Calculated properties

Calculations on KGaSiS4 in I-4 with DFT (r2SCAN) yield a volume of the conventional unit cell of 349.3 Å³ and a number of formula units Z of 2.